{"compound": "LaCuAgZn3", "space_group": "#187", "method": "DFT-r2SCAN", "hyperbolic bandwidth [eV]": 0.00, "mean imaginary part of the interband dielectric function from 800 to 2500 nm": 41}
{"compound": "Y3In11", "space_group": "#71", "method": "DFT-r2SCAN", "hyperbolic bandwidth [eV]": 0.00, "mean imaginary part of the interband dielectric function from 800 to 2500 nm": 64}
{"compound": "SrMg2Au2Zn2", "space_group": "R-3m", "method": "DFT-r2SCAN", "hyperbolic bandwidth [eV]": 0.00, "mean imaginary part of the interband dielectric function from 800 to 2500 nm": 27}
{"compound": "YHf4Rh5", "space_group": "#123", "method": "DFT-r2SCAN", "hyperbolic bandwidth [eV]": 0.00, "mean imaginary part of the interband dielectric function from 800 to 2500 nm": 36}
{"compound": "Ca3Ag4Ga4", "space_group": "#71", "method": "DFT-r2SCAN", "hyperbolic bandwidth [eV]": 0.00, "mean imaginary part of the interband dielectric function from 800 to 2500 nm": 35}
{"compound": "Ag2Zn5Al", "space_group": "#55", "method": "DFT-r2SCAN", "hyperbolic bandwidth [eV]": 0.00, "mean imaginary part of the interband dielectric function from 800 to 2500 nm": 48}
{"compound": "Y4AlSe2S", "space_group": "P2/m", "method": "DFT-r2SCAN", "hyperbolic bandwidth [eV]": 0.00, "mean imaginary part of the interband dielectric function from 800 to 2500 nm": 18}
{"compound": "Sc2PtGa", "space_group": "P21/m", "method": "DFT-r2SCAN", "hyperbolic bandwidth [eV]": 0.00, "mean imaginary part of the interband dielectric function from 800 to 2500 nm": 31}